DFT results

- Ta2Mo4C3N3 [Amm2]: the Boltzmann equation for a metal (on r²SCAN's electron-phonon coupling, with PBEsol's spin-orbit correction) r2SCAN electron mean free path at 300 K, including any spin-orbit correction 31.1 nm, phonon-limited electrical resistivity at 300 K (r2SCAN, including any spin-orbit correction) 11.20 μΩ cm, r2SCAN square-wire resistivity ρ (w = 8 nm, T = 300 K, any SOC correction included) 19.1 μΩ cm, electron Drude lifetime τ_D at T = 300 K from r2SCAN, with spin–orbit correction if any 55.0 fs, r2SCAN electrical resistivity anisotropy ratio (max/min, including any SOC correction) 4.04, r2SCAN electron-phonon resistivity at 300 K in the lowest-resistivity direction, including any SOC correction 7.55 μΩ cm
- monoclinic Mn5Cr2N2 [C2/m, No. 12]: r2SCAN unscreened plasma frequency 1.80 eV, rms electron group velocity at E_F 1.66 ×10⁵ m/s, ρ_0λ product 28.1 ×10⁻¹⁶ Ω m², lowest Drude plasma frequency 1.32 eV, max. plasma freq. 2.23 eV, product of resistivity and electron mean free path along the most favourable axis 19.6 ×10⁻¹⁶ Ω m²
- Sc2AlN3 [I4/mmm]: GAM lowest q = 0 optical phonon frequency ν_opt (minus sign if imaginary) -78.16 cm^-1
- rhombohedral praseodymium formate [R3m, No. 160]: r2SCAN electron density-of-states effective mass 2.1 m_0, N_c at 300 K 7.8e+19 cm⁻³, energy difference between the first and second conduction bands 0.00 eV, hole eff. mass 2.4 m_0, valence-band density-of-states effective mass 19 m_0, 300 K effective density of valence-band states N_V 2e+21 cm⁻³
- orthorhombic gallium phosphate [C222_1, No. 20]: HSE06 net magnetic moment μ 0.00 μB/atom
- barium tungstate-II, Y incorporated on the Ba sublattice, Wyckoff 4e, x = 0.5, y = 0.56, z = 0.85: HSE06 (remark: further charges may be stable) trap level E_t − E_v (+1/0) 4.35 eV, trap depth E_c − E_t (+1/0) 0.79 eV
- hexagonal Ir2Co [P-62m, No. 189]: r2SCAN minimum cobalt–iridium bond distance d_min 2.51 Å
- hexagonal Tc2Th [P6_3/mmc, No. 194]: PBEsol + SOC temperature coefficient of resistance (TCR) at 300 K 0.35 % per K, electrical resistivity at 77 K 12 μΩ cm, electrical resistivity ρ at 300 K of a 8 nm wire oriented along the most favourable of the three axes 57 μΩ cm, current-weighted MFP at 300 K 2.4 nm, Drude scattering time τ at 300 K 6.4 fs, κ_e (Wiedemann–Franz, 300 K) 12 W m⁻¹ K⁻¹